{"formula": "zinc-blende BAs", "case": "migration of the gold interstitial, 1+ charge state", "xc": "DFT (r2SCAN)", "remark": "this method missed its lab check", "barrier to long-range migration in 3D [eV]": 0.68}
{"formula": "hexagonal La₂O₃", "case": "migration of the aluminum interstitial, 1+ charge state", "xc": "hybrid DFT (HSE06)", "remark": "The lowest form's or the saddle's largest moves, in the smaller cell and then in HSE06, add up to over 0.8 Å, so HSE06's value is less sure", "(0 0 1) in-plane migration barrier [eV]": 1.05}
{"formula": "AlN", "sg": "P63mc", "case": "Cl migration by the interstitial mechanism, wurtzite, charge -1", "xc": "DFT (r2SCAN)", "remark": "r2SCAN's barrier changed by +0.32 eV from the smaller supercell to the larger, so it may not be converged in the cell's size", "(0 0 1) in-plane migration barrier [eV]": 1.12, "upper bound on the 3D migration barrier [eV]": 2.23}
{"formula": "Si3N4", "case": "Br migration by the interstitial mechanism, β-phase, charge -1", "xc": "RPA+ on r²SCAN's orbitals", "remark": "In this method r2SCAN's two structures are level within 0.03 eV, so they probably aren't its own minimum and saddle, and its own barrier may be higher; this method missed its lab check", "migration energy barrier in the [0 0 1] direction [eV]": 0.01}
{"formula": "ZnSe", "case": "migration of the tantalum interstitial, 2+ charge state, unpaired electrons: 3", "xc": "RPA+ on r²SCAN's orbitals", "remark": "If the spin changes on the way, to 1 unpaired electrons, the barrier in r2SCAN could be as low as 1.30 eV; this method missed its lab check", "barrier to long-range migration in 3D [eV]": 1.81}
{"formula": "3C-SiC", "case": "migration of the bromine interstitial, 1- charge state", "xc": "RPA+ on HSE06's orbitals", "remark": "The final single points moved r2SCAN's barrier by -0.14 eV, so it depends on the k-points, or on which electronic state a run finds; The program warned of gap_may_close; this method missed its lab check", "barrier to long-range migration in 3D [eV]": 1.22}
{"formula": "rhombohedral LaAlO₃", "case": "migration of the bromine interstitial, 1+ charge state", "xc": "DFT (r2SCAN)", "E_mig for 3D diffusion [eV]": 1.55}
{"formula": "Al2O3", "case": "Sc migration by the vacancy mechanism, θ-phase, on Al's site, paired with a vacancy of Al, charge -3", "xc": "hybrid DFT (HSE06)", "remark": "this method missed its lab check", "migration energy barrier in the [0 1 0] direction [eV]": 2.53}